Calculated properties

| crystal | symmetry | method | result |
|---|---|---|---|
| Ge5C2F2 | P-1 | r²SCAN+rVV10 | volume of the conventional unit cell (Z = 8) 1312 Å³ |
| KAu3(CN)4 | R-3m | DFT (r2SCAN) | volume of the conventional unit cell (hexagonal axes) 724.3 Å³; number of formula units Z 3 |